Calculated properties

Within HISS, Be2Cd2S3Te [R3m, #160] is found to have a unit cell volume (hexagonal axes, 24 atoms) of 518.1 Å³.

Within PBE, Pb5As [R32, #155] is found to have a conventional cell volume (hexagonal axes) of 532.6 Å³ and a number of formula units Z of 3.